{"compound": "ZnSn₃Ca₂", "space_group": "#1", "method": "HISS", "unit cell volume (6 atoms) [Å³]": 158.9, "volume per atom [Å³]": 26.48}
{"compound": "TiWHfN₃", "space_group": "#164", "method": "PET-OMAD-S (machine-learned potential)", "unit cell volume (12 atoms) [Å³]": 122.7}
{"compound": "RhZrHf₂", "space_group": "#123", "method": "vdW-DF3-opt2", "unit cell volume [Å³]": 77.35, "number of formula units Z": 1, "volume per atom [Å³]": 19.34}
{"compound": "CuMgAs", "space_group": "#63", "method": "r2SCAN meta-GGA", "unit cell volume (24 atoms) [Å³]": 423.6, "volume per atom [Å³]": 17.65}
{"compound": "SrI₃", "space_group": "#2", "method": "r²SCAN+rVV10", "unit cell volume [Å³]": 341.2, "number of formula units Z": 2}
{"compound": "YNbO4", "space_group": "I-4m2", "method": "GGA-PBEsol", "unit cell volume [Å³]": 174.4, "number of formula units Z": 2}
{"compound": "HgRh₃La₂", "space_group": "#166", "method": "r²SCAN+D3(BJ)-ATM", "unit cell volume (hexagonal axes, 18 atoms) [Å³]": 358.9}
{"compound": "TiVO4", "space_group": "Cmmm", "method": "GGA-PBE", "unit cell volume (Z = 2) [Å³]": 124.6, "volume per atom [Å³]": 10.38}